Within DFT-r2SCAN, Ba₃AgZn (space group C2/m) is found to have an atomic volume of 44.1 Å3/atom.
Within DFT-r2SCAN, Y₃Ga₅HfO₁₄ (space group P321) is found to have an atomic volume of 12.3 Å3/atom.
ZrTaSi (space group P4/nmm) was studied in DFT-PBEsol, where its D(E) averaged from about 0.2 eV below to about 0.2 eV above E_F equals 0.446 states/eV per atom, its orientationally averaged unscreened plasma frequency equals 4.146 eV, its ab-plane unscreened plasma frequency equals 4.682 eV, its c-axis Drude plasma frequency equals 2.779 eV, its ⟨ρλ⟩ (orientational average) equals 16.59 10⁻¹⁶ Ω m² and its basal-plane ρλ equals 13.72 10⁻¹⁶ Ω m².
a-Ge₀.₁₃Sb₀.₀₅Se₀.₈₂ was studied in r²SCAN+rVV10 (remark: a learned potential made the glass), where its mean Born charge of Ge equals 2.34 e, its mean Born charge of Sb equals 2.52 e and its mean Born charge of Se equals -0.52 e.
Within r²SCAN+rVV10, V₂Se₉ (space group C2/c) is found to have an electron occupation of the 3d subshell per vanadium atom of 3.9, a band center ε_3d − E_VBM of occupied V states of -1.77 eV, an electron occupation of the 4p subshell per selenium atom of 4.2 and a band center ε_4p − E_VBM of occupied Se states of -3.23 eV.
Within r²SCAN+rVV10, SnSb₄Se₇ (space group P-3m1) is found to have a dν/dP of the highest-wavenumber mode of 2.9 cm-1/GPa, a −d ln ω_max/d ln V of 0.48, a minimum phonon Gruneisen parameter with a low-frequency cutoff of 50 cm-1 of 0.2 and a bulk modulus B of 34 GPa.
Within DFT-r2SCAN, Eu2GeS4 (space group P21/m) is found to have a Bader partial charge averaged over Eu sites of 1.53 e, a Bader partial charge averaged over Ge sites of 1.39 e and a Bader partial charge averaged over S sites of -1.11 e.
Li₃Ni₂PtO₆ (space group C2/m) was studied in r²SCAN+U, where its PDOS(E_F) of nickel 3d orbitals per eV per atom of Ni equals 0.43, its PDOS(E_F) of platinum 5d orbitals per eV per atom of Pt equals 1.14 and its PDOS(E_F) of oxygen 2p orbitals per eV per atom of O equals 0.60.
Within r²SCAN+rVV10, NiAs-type IrSn (space group P63/mmc) (remark: doubtful: it includes the strain energy of another functional's geometry) is found to have a formation enthalpy of -0.28 eV per atom.
The (1 1 0) face of LaAgW₂O₈ (space group C2/m) (O-terminated, with O and LaAgO₂ beneath, from the bulk band edges) was studied in DFT-r2SCAN, where its surface ionization energy equals 6.44 eV.
LaY₄Sb₅ (space group Immm) was studied in r²SCAN+rVV10, where its σ_abs/V for a small spherical nanoparticle in water at λ = 400–700 nm equals 12 μm²/μm³ and its σ_abs/V for a small spherical nanoparticle in water at λ = 700–1350 nm equals 4.6 μm²/μm³.
Within DFT-PBEsol, Cu₂HgGeTe₂SSe (space group Cm) (uniaxial strain ε = -1.2% along [001]) (remark: without LO-TO splitting) is found to have a highest phonon wavenumber at q = 0 (without LO–TO splitting) of 315 cm⁻¹.
ordered Sn₀.₃Si₀.₇ (space group I-4m2) was studied in MS0, where its D(E) averaged from about 0.2 eV below to about 0.2 eV above E_F equals 0.082 states/eV per atom.
Within DFT-r2SCAN, ZnInGa2 (space group P21/m) (remark: elastically unstable) is found to have a stiffness coefficient c11 of 82.9 GPa, a stiffness coefficient c12 of 28.8 GPa, a stiffness coefficient c13 of 49.5 GPa, a stiffness coefficient c22 of 75.7 GPa, a stiffness coefficient c23 of 53.1 GPa and a stiffness coefficient c33 of 85.9 GPa.
Within DFT-r2SCAN, Y3Pt4Si4 (space group Immm) is found to have an intraband plasma frequency of 3.77 eV, an rms Fermi velocity ⟨v_F²⟩^(1/2) of 4.15 ×10⁵ m/s, a ρ_0 × λ of 15.3 ×10⁻¹⁶ Ω m², a smallest intraband plasma frequency of 3.21 eV, a maximum Drude plasma frequency of 4.17 eV and a ρ_0λ along the best axis of 12.2 ×10⁻¹⁶ Ω m².
Within HSE06+BSE, Na₂TaBiO₆ (space group R3) (-0.8% biaxial strain parallel to (10-10)) is found to have a n_BSE(589 nm) of 2.446.